rhombohedral SrNiSn₂ in R3̄m
functional: r2SCAN
Vzz at the Sr nucleus: 1.54 ×10²¹ V/m²
η of the EFG at Sr: 0.00
magnitude of CQ(Sr): 11.3 MHz
max. NQR freq. (Sr): 1.89 MHz
Vzz at the Ni nucleus: -1.14 ×10²¹ V/m²
η of the EFG at Ni: 0.00

LaSc3Pt2 in Pmc21
functional: r2SCAN
Vzz at the La nucleus: 10.6 ×10²¹ V/m²
η of the EFG at La: 0.11
magnitude of CQ(La): 53.0 MHz
max. NQR freq. (La): 11.3 MHz